Simulation summary

Tl3V5O14 (P31m) | DFT (PBEsol) | unit-cell volume (22 atoms) 356.2 Å³
Mn2Zr2CSi2 (I4/mmm) | hybrid DFT (HSE06) (remark: doubtful) | volume of the unit cell (14 atoms) 216.2 Å³ | volume per atom 15.44 Å³
Zr2TiGe6 (C222) | r²SCAN+SOC | volume of the unit cell 312.9 Å³ | number of atoms in the cell 18 | volume per atom 17.38 Å³
KCN (C2) | DFT (r2SCAN) | unit cell volume (Z = 8) 439.0 Å³
Ba3MgN (Pm-3m) | r²SCAN+D3(BJ) | conventional cell volume 179.2 Å³ | number of atoms in the cell 5
CaTi16C8As7 (P-6m2) | DFT (r2SCAN) | cell volume V 433.3 Å³ | number of atoms in the cell 32 | volume per atom 13.54 Å³
cubic BaSnO3 (Pm-3m) | DFT (PBE) | unit cell volume (Z = 1) 72.97 Å³
CoPt2PdSi4 (Pm) | PET-OMat-S (machine-learned potential) | unit cell volume 114.5 Å³ | number of atoms in the cell 8
Ga4AsP3 (I-42m) | DFT (r2SCAN) | cell volume 333.4 Å³ | number of formula units Z 2 | volume per atom 20.84 Å³
MgRuB2 (Pnma) | DFT (r2SCAN) | conventional cell volume (Z = 4) 174.1 Å³ | volume per atom 10.88 Å³
SrAg2MnV2O8 (C2/c) | r²SCAN+U | unit-cell volume (Z = 4) 754.9 Å³
ordered Al0.5In1.5O3 (R-3) | DFT (LDA) | unit-cell volume (hexagonal axes, 60 atoms) 684.6 Å³